With QSGW with the vertex, we obtain for Mg$_2$CdZnTe$_4$ (space group P$\bar{4}$2m, No. 111) a vertex-corrected QSGW band gap of 3.00 eV and a lowest direct QP bandgap (QSGW incl. vertex correction) of 3.00 eV.
Calculations on AgTaS$_3$ (space group Cc, No. 9) with QSGW with the vertex yield a vertex-corrected QSGW band gap of 1.61 eV and a lowest direct QP bandgap (QSGW incl. vertex correction) of 1.86 eV.
With QSGW with the vertex, we obtain for K$_2$CuVTe$_4$ (space group Fddd, No. 70) a vertex-corrected QSGW band gap of 0.48 eV and a lowest direct QP bandgap (QSGW incl. vertex correction) of 0.83 eV.